| crystal | symmetry | functional | result |
|---|---|---|---|
| MgTiIrGa | F-43m | r2SCAN meta-GGA | unit cell volume (16 atoms) 238.5 Å³; volume per atom 14.91 Å³ |
| 4H-ZnS | - | DFT (PBEsol) | unit cell volume (8 atoms) 153.9 Å³; volume per atom 19.24 Å³ |
| Pb₃GeO₅ | P4̄3m | rSCAN | unit cell volume 153.0 Å³; number of atoms in the cell 9; volume per atom 17.00 Å³ |
| natisite-type Li₂TiSiO₅ | - | DFT (PBEsol) | unit cell volume 181.4 Å³; number of formula units Z 2; volume per atom 10.08 Å³ |